Simulation summary

According to EAM (force field), NiCu2Al3 (space group #42) (remark: doubtful: it relaxed to a cell whose proportions differ from the given one's by over 8%) has a cell volume V of 355.9 Å³, a number of atoms in the cell of 24 and a volume per atom of 14.83 Å³.
According to r2SCAN+rVV10, La3Mg2Si3 (space group #193) has a cell volume V of 417.0 Å³ and a number of atoms in the cell of 16.
According to hybrid DFT (HSE06), Cs2TeSeS4 (space group #1) has a cell volume V (8 atoms) of 283.8 Å³.
At the r2SCAN+rVV10 level, Y4SbTeSe2 (space group #10) shows a cell volume V of 210.9 Å³ and a number of atoms in the cell of 8.
According to PET-OMat-S (machine-learned potential), MgCdS2 (space group #156) has a cell volume V of 98.46 Å³, a number of formula units Z of 1 and a volume per atom of 24.62 Å³.
According to SevenNet-l3i5+D3(BJ) (machine-learned potential), double perovskite LiLa2NbO6 has a cell volume V of 259.4 Å³ and a number of atoms in the cell of 20.
At the PET-OMat-S (machine-learned potential) level, In2HfSiO7 (space group #8) shows a cell volume V (Z = 2) of 307.9 Å³.
According to DFT (r2SCAN), NaCd3O4 (space group #65) has a cell volume V of 203.5 Å³ and a number of atoms in the cell of 16.
At the DFT-PBEsol level, ordered Sn0.25Si0.75 (space group #8) shows a cell volume V (16 atoms) of 370.9 Å³ and a volume per atom of 23.18 Å³.
According to PET-OMat-S (machine-learned potential), chalcopyrite ZnSiAs2 (space group I-42d) has a cell volume V of 355.9 Å³ and a number of atoms in the cell of 16.
At the r2SCAN+D4 level, NbTe2 (space group Cc) shows a cell volume V of 2982 Å³ and a number of atoms in the cell of 108.
At the DFT (r2SCAN) level, ordered CdS0.5Te0.5 (space group #156) shows a cell volume V of 120.8 Å³ and a number of atoms in the cell of 4.